{"formula": "hexagonal Mg1 Pb3 Rh2 Th3", "sg": "P6₃mc", "xc": "DFT (r2SCAN)", "net magnetic moment [μB/formula unit]": 0.00}
{"formula": "monoclinic Al1 O4 V1", "sg": "P2/c", "xc": "r²SCAN+U", "net magnetic moment [μB/formula unit]": 0.00}
{"formula": "tetragonal Co2 Ni1 Sc3", "sg": "P4/mmm", "xc": "rVV10", "net magnetic moment [μB/formula unit]": 0.83}
{"formula": "triclinic F6 K1 Mn1", "sg": "P1̄", "xc": "r²SCAN+U", "net magnetic moment [μB/formula unit]": 2.0}
{"formula": "monoclinic Ga2 Mg1 O4", "sg": "P2/c", "xc": "hybrid DFT (HSE06)", "net magnetic moment [μB/formula unit]": 0.00}
{"formula": "hexagonal As1 Ru1 Sc1", "sg": "P6̄2m", "xc": "DFT (r2SCAN)", "net magnetic moment [μB/formula unit]": 0.00}
{"formula": "tetragonal Fe1 Nb1 O6 Sn2", "sg": "P4/mmm", "xc": "DFT (PBE)", "remark": "another spin order may be lower", "net magnetic moment [μB/formula unit]": 4.14}
{"formula": "orthorhombic F3 In1", "sg": "Pnma", "xc": "DFT (r2SCAN)", "net magnetic moment [μB/formula unit]": 0.00}
{"formula": "orthorhombic Os2 Te2 Tm5", "sg": "Cmce", "xc": "r²SCAN+rVV10", "remark": "4f moments left out", "net magnetic moment [μB/formula unit]": 0.00}
{"formula": "monoclinic Cr1 F6 Ga1 In1", "sg": "C2", "xc": "hybrid DFT (HSE06)", "net magnetic moment [μB/formula unit]": 4.00}
{"formula": "orthorhombic Au1 Mn1 S2 Tl1", "sg": "Cmme", "xc": "DFT (r2SCAN)", "net magnetic moment [μB/formula unit]": 0.00}
{"formula": "MoMnN", "sg": "I-4m2", "xc": "DFT (PBE)", "remark": "another spin order may be lower", "net magnetic moment [μB/formula unit]": 2.05}
{"formula": "ReIr3", "sg": "Pm-3m", "xc": "DFT (r2SCAN)", "net magnetic moment [μB/formula unit]": 0.00}
{"formula": "tetragonal F7 Ge1 Ni1", "sg": "I4/m", "xc": "r²SCAN+U+rVV10", "remark": "the magnetic order is undecided", "net magnetic moment [μB/formula unit]": 1.00}
{"formula": "orthorhombic Eu1 Ge1 S4 Zn1", "sg": "Fddd", "xc": "DFT (LDA)", "remark": "in its own antiferromagnetic order", "net magnetic moment [μB/formula unit]": 0.00}
{"formula": "orthorhombic Al1 Co6 Ga2 Ta3", "sg": "Immm", "xc": "DFT (r2SCAN)", "net magnetic moment [μB/formula unit]": 6.0}